When orthorhombic Ga3Rh2Sc [Cmcm] is calculated with r2SCAN meta-GGA, the real part of the dielectric function at 633 nm is -5.3 and the optical dielectric constant (imaginary part, 633 nm) is 15.
We ran r²SCAN+rVV10 on Y4BiAs2Te [P2/m] and found that its real part of the dielectric function at 633 nm is 8.7 and its optical dielectric constant (imaginary part, 633 nm) is 7.9.
We ran r2SCAN meta-GGA on cubic InPdMgSc [F-43m] and found that its real part of the dielectric function at 633 nm is -4.2 and its optical dielectric constant (imaginary part, 633 nm) is 7.6.
When tetragonal Al3Ni4Li [P4/mmm] is calculated with r2SCAN meta-GGA, the real part of the dielectric function at 633 nm is -5.1 and the optical dielectric constant (imaginary part, 633 nm) is 11.